First-principles data

Rb2LiOs2O6 in R-3 was studied in DFT (PBE) (remark: another spin order may be lower), where its net magnetic moment equals 1.03 μB per formula unit.

Within r2SCAN meta-GGA, Be4GaNTe4 in I-4 is found to have a net magnetic moment of 0.00 μB per formula unit.

HfTaNb2Ni4Si8 in I4mm was studied in EV93 (remark: another spin order may be lower), where its net magnetic moment equals 1.65 μB per formula unit.

Rb2VBr5 in I4mm was studied in r2SCAN meta-GGA (remark: another spin order may be lower), where its net magnetic moment equals 2.0 μB per formula unit.

VSnTeS2Se in Cm was studied in r2SCAN+rVV10 (remark: another spin order may be lower), where its net magnetic moment equals 1.31 μB per formula unit.

Bi2Mg23Hg8Te31 in Pm was studied in HSEsol, where its net magnetic moment equals 0.00 μB per formula unit.

Within r2SCAN meta-GGA, pyrochlore Lu2Ti2O7 is found to have a net magnetic moment of 0.00 μB per formula unit.

Y3AlS6 in R3 was studied in r2SCAN meta-GGA, where its net magnetic moment equals 0.00 μB per formula unit.

W2Ge in P4/nmm was studied in r2SCAN meta-GGA, where its net magnetic moment equals 0.00 μB per formula unit.

Sr32RhSn16 in Im-3m was studied in r2SCAN meta-GGA, where its net magnetic moment equals 0.00 μB per formula unit.

Within r2SCAN meta-GGA, RuIn3 in P42/mnm is found to have a net magnetic moment of 0.00 μB per formula unit.

K2NiPtF6 in Fm-3m was studied in DFT (PBE), where its net magnetic moment equals 0.00 μB per formula unit.

Within r2SCAN meta-GGA, CsInO2 in R-3m is found to have a net magnetic moment of 0.00 μB per formula unit.

Within r2SCAN meta-GGA, IrFe3Ru5 in Imm2 (remark: another spin order may be lower) is found to have a net magnetic moment of 7.50 μB per formula unit.

VPd5 in Cmmm was studied in PBEsol+SOC (remark: other calculations of this phase find no net moment), where its net magnetic moment equals 0.82 μB per formula unit.

HfTiAg3 in P4mm was studied in SCAN+rVV10, where its net magnetic moment equals 0.34 μB per formula unit.

FeCo3Ni4B4 in Amm2 was studied in vdW-DF-cx (remark: another spin order may be lower), where its net magnetic moment equals 4.53 μB per formula unit.

Within HSE06 hybrid DFT, VO3 in R-3m (remark: another spin order may be lower) is found to have a net magnetic moment of 1.0 μB per formula unit.

Within PBE+U, SrNi2Bi2O8 in R-3 is found to have a net magnetic moment of 0.00 μB per formula unit.

Sc3RuLi2 in P4/mmm was studied in HSE06 hybrid DFT (remark: doubtful; another spin order may be lower), where its net magnetic moment equals 0.69 μB per formula unit.

Within PBEsol+SOC, Ca2MnBr6 in C2/m (remark: other calculations of this phase find no net moment) is found to have a net magnetic moment of 5.00 μB per formula unit.

VSnS2Se2 in P-3m1 was studied in HSE06+D3(BJ) (remark: another spin order may be lower), where its net magnetic moment equals 1.00 μB per formula unit.

MnCoNiMg in F-43m was studied in DFT (PBEsol), where its net magnetic moment equals 4.06 μB per formula unit.

Within PBE0, KNa5Ba3O6 in P21/m is found to have a net magnetic moment of 0.00 μB per formula unit.